Simulation summary

| formula | symmetry | system | method | remark | result |
|---|---|---|---|---|---|
| Co₄Ni₃ intermetallic | P6₃/m, #176 | (0001) face, 7.9 Å film | HSE06 | - | magnetic moment 1.5 μ_B/atom |
| Ca₃Rh(CN)₃ | P6₃/m, #176 | at 300 K | r2SCAN | - | constant-volume heat capacity 1.93 MJ/(m³ K) |
| zinc nickel palladium fluoride (ZnNiPdF₆) | P-31c, #163 | (10-10) face, terminated by ZnF₂ (out of ZnNiF₄) over NiF₂ (out of ZnNiF₄) and Pd₂F₄ | r2SCAN+U | - | γ_surf 1.0 J/m^2 |
| Al10Si2O19 | Cmc21 | - | r2SCAN | - | effective electron mass in the c direction 0.46 mₑ; effective electron mass in the a direction 0.50 mₑ; b-axis electron effective mass 0.71 mₑ |
| BaCa₂LaIn₄ intermetallic | R-3m, #166 | - | r2SCAN | - | atomic volume 32 Å³ per atom |
| RhTe₆Cl₃ | R-3c, #167 | - | r2SCAN+rVV10 | - | electron DOS effective mass 2.9 mₑ; conduction-band effective DOS at 300 K 1.2e+20 per cm³; CB1–CB2 separation 0.00 eV; hole mass 0.64 mₑ; mh* (DOS) 1.1 mₑ; 300 K effective density of valence-band states NV 2.9e+19 per cm³ |
| In2Al2P3As | R3m | - | r2SCAN | without LO-TO splitting | highest Γ-point phonon frequency 443 cm-1 |
| silver indium gallium sulfide (Ag₂InGaS₄) | I-4, #82 | silver-on-indium antisite defect (AgIn), in the growth that favours it most | r2SCAN with HSE06 band edges | - | E_form at the VBM (q = -2) 3.19 eV |
| Ni₀.₈₇₅Mg₀.₁₂₅O | Fm-3m, #225 | disordered solid solution | r2SCAN+U | - | formation enthalpy -1.5 eV/atom |
| chromium hafnium tantalum carbide (Cr₃Hf₂Ta₃C₈) | P2/m, #10 | +4.5% uniaxial strain along [001], other dimensions held | HISS | - | density of states N(E) averaged over approximately EF ± 0.4 eV 0.146 states/eV per atom; spin polarization near the Fermi level 31.48 %; maximum atom-resolved spin moment 2.624 μ_B |
| lutetium aluminum silicide (Lu₂AlSi₂) | Immm, #71 | - | r2SCAN | - | unscreened free-carrier plasma energy ħω_p 4.53 eV; minimum unscreened ħω_p over polarizations 3.33 eV; lowest-energy plasmon 16.23 eV; solar absorptance αs (opaque) 48 %; visible transmittance T_vis at a film thickness of 10 nm 23 %; hyperbolic bandwidth 0.00 eV |
| TiCoAl intermetallic | Cmcm, #63 | neutral titanium-on-aluminum antisite defect (TiAl), 36-atom cell, from the pure elements | r2SCAN | - | defect formation enthalpy ΔHf 1.0 eV |
| magnesium cadmium selenide (Mg₃CdSe₄) | P-43m, #215 | - | r2SCAN+rVV10 | - | principal component of the electric field gradient at the magnesium site -0.21 ×10²¹ V/m²; asymmetry parameter η of the Mg EFG tensor 0.00; size of the Mg NMR quadrupolar coupling CQ 1.00 MHz; highest Mg NQR frequency 0.300 MHz; principal component of the electric field gradient at the cadmium site 0.00 ×10²¹ V/m²; principal component of the electric field gradient at the selenium site 6.76 ×10²¹ V/m² |
| Nb₅Te₄(100) (I4/m)/As₂Te₃(001) (C2/m) interface | - | - | r2SCAN+rVV10 | - | minimum interfacial distance 2.66 Å; potential step due to the interface dipole -0.47 eV |
| NaMoP₂O₇ | P2₁/c, #14 | - | HSE06 | - | magnitude of the largest Mo magnetic moment within atomic spheres 1.72 μ_B |
| Lu₃BC₃ | Cmcm, #63 | hole transport | r2SCAN + SOC | The undoped crystal's own electrons and holes change the coefficient by 10 μV/K or more up to 10²¹ per cm³ at 300 K, up to 10²¹ at 600 K and up to 10²¹ at 900 K, and the second set's often at heavier doping and lower temperature too. Those values, of which some even have their sign reversed, hang on the overlap, and on giving electrons and holes the same relaxation time. r2SCAN can close a real gap | peak relaxation-time-normalized power factor at 900 K 0.40 ×10¹⁰ W/(m K² s) |